Calculated properties

## zinc-blende aluminum monophosphide (F$\bar{4}$3m, #216)
GW (G₀W₀@r2SCAN) results
calculated bandgap energy: 2.72 eV
measured: band gap = 2.45 eV (300 K, indirect)

## HfTiMoZn (P4mm, #99)
r²SCAN results
average imaginary part of the interband relative permittivity (800–2500 nm): 30

## Cd(NH$_{3}$)$_{2}$I$_{2}$ (C2/m, #12)
r2SCAN+rVV10 shifted to the HSE06 gap results
direct-transition absorption onset at α = 1 × 10⁴ cm⁻¹: 4.25 eV
calculated absorption edge offset above E$_{g}$: 0.38 eV
direct-transition absorption onset at α = 10 × 10⁴ cm⁻¹: 5.05 eV
direct-transition absorption coefficient α(589 nm): 0.00 per μm
η$_{max}$ of an ideal 0.5 μm thick solar cell (direct transitions only): 0.0 %

## Mn$_{2}$Co$_{4}$Sn$_{2}$C (I4/mmm, #139)
r²SCAN results
N(E$_{F}$) including spin-orbit coupling: 0.51 per eV per atom